Computed values

hybrid DFT (HSE06) run on C6 F26 Ir1 O6 Os1 Sb4 (P1, no. 1) finished: theoretical band gap = 2.04 eV
DFT (r2SCAN) run on Cu5 Ge2 Pd1 (Pbam, no. 55) finished: hyperbolic window width = 0.00 eV, mean imaginary part of the interband dielectric function from 800 to 2500 nm = 36